Compound	Symmetry	Case	Method	Cubic force at classical thermal amplitudes (% of harmonic)	4ph percentage of the scattering rate of heat-carrying modes	off-diagonal contribution to lattice thermal conductivity in percent
IrPtSrO6	P312, #149	at 600 kelvin	r²SCAN	21	10	6